Calculated properties

Task: estimate the r2SCAN+rVV10 result for monoclinic TiVPt₂Se₈ (space group P2/m).
Answer: unit cell volume (Z = 1) 259.0 Å³

Task: estimate the r2SCAN+rVV10 result for monoclinic BiAlCl₆ (space group P2₁/c).
Answer: unit cell volume 909.1 Å³, number of atoms in the cell 32 and volume per atom 28.41 Å³

Q: What does r2SCAN meta-GGA give for Fe3Ir4Al (space group P4/mmm)?
A: The unit cell volume (8 atoms) is 107.6 Å³.

Q: What does r2SCAN+D3(BJ) give for monoclinic PtPdTe₃Se (space group Cm)?
A: The unit cell volume is 280.0 Å³ and the number of formula units Z is 2.

Task: estimate the DFT-LDA result for hexagonal PbBr₂ (space group P6₃mc).
Answer: unit cell volume (Z = 2) 193.4 Å³

Q: What does r2SCAN meta-GGA give for tetragonal SrCaTi₂O₆ (space group I4̄2m)?
A: The unit cell volume is 231.0 Å³ and the number of atoms in the cell is 20.

Q: What does PET-OMat-S (machine-learned potential) give for monoclinic InAlGa₂PSb₃ (space group Cm)?
A: The unit cell volume is 465.0 Å³, the number of atoms in the cell is 16 and the volume per atom is 29.06 Å³.

Task: estimate the PET-OMAD-S (machine-learned potential) result for hexagonal In (space group P6/mmm).
Answer: unit cell volume 26.18 Å³, number of atoms in the cell 1 and volume per atom 26.18 Å³

Q: What does vdW-DF2 give for hexagonal ZrNi₂Cd₃ (space group P6/mmm)?
A: The unit cell volume is 120.0 Å³, the number of atoms in the cell is 6 and the volume per atom is 20.01 Å³.

Q: What does r2SCAN meta-GGA give for rhombohedral Zr₃In₂N₂ (space group R3̄m)?
A: The unit cell volume (hexagonal axes) is 355.5 Å³, the number of atoms in the cell is 21 and the volume per atom is 16.93 Å³.

Task: estimate the DFT-LDA result for tetragonal MgSn₂Zn₃O₆ (space group P4mm).
Answer: unit cell volume 170.9 Å³ and number of formula units Z 1

Task: estimate the HSE12s result for tetragonal ordered Ba₀.₅Ca₁.₅La (space group P4/mmm).
Answer: unit cell volume (6 atoms) 275.0 Å³ and volume per atom 45.83 Å³

Task: estimate the GGA-PBE result for L12 La₃In (space group Pm3̄m).
Answer: unit cell volume (4 atoms) 130.8 Å³

Task: estimate the GGA-PBEsol result for NpSn3 (space group P4/mmm).
Answer: unit cell volume (4 atoms) 95.34 Å³

Q: What does GGA-PBE give for CaNi2Ga2Al (space group Cmcm)?
A: The unit cell volume (24 atoms) is 397.9 Å³.

Q: What does r2SCAN+D3(BJ) give for rhombohedral NiPSe₃ (space group R3̄) (remark: not the ground state)?
A: The unit cell volume (hexagonal axes, Z = 6) is 637.3 Å³.

Q: What does r2SCAN meta-GGA give for monoclinic ZrPd₄Pt₄ (space group Cm)?
A: The unit cell volume is 279.8 Å³, the number of formula units Z is 2 and the volume per atom is 15.55 Å³.

Q: What does HSE06 hybrid DFT give for monoclinic SrCaMgSe₃ (space group C2/c)?
A: The unit cell volume is 620.8 Å³ and the number of formula units Z is 4.

Task: estimate the PET-OMAD-S+D3(BJ) (machine-learned potential) result for cubic AuI (space group F4̄3m).
Answer: unit cell volume (8 atoms) 249.9 Å³ and volume per atom 31.23 Å³

Task: estimate the OFR2 result for Pt2SeS (space group Fmmm).
Answer: unit cell volume 638.0 Å³, number of formula units Z 8 and volume per atom 19.94 Å³

Task: estimate the r2SCAN+rVV10 result for CsRbK2HfO4 (space group Ima2).
Answer: unit cell volume (Z = 4) 822.2 Å³

Task: estimate the MACE-MPA-0 (machine-learned potential) result for orthorhombic OsPt₅ (space group Cmmm).
Answer: unit cell volume 183.9 Å³ and number of atoms in the cell 12

Task: estimate the r2SCAN meta-GGA result for tetragonal EuFeCoP₂ (space group I4̄m2).
Answer: unit cell volume 154.4 Å³ and number of formula units Z 2

Task: estimate the GGA-PBEsol result for rhombohedral TaCr₃Si₄ (space group R3).
Answer: unit cell volume (hexagonal axes) 307.7 Å³ and number of formula units Z 3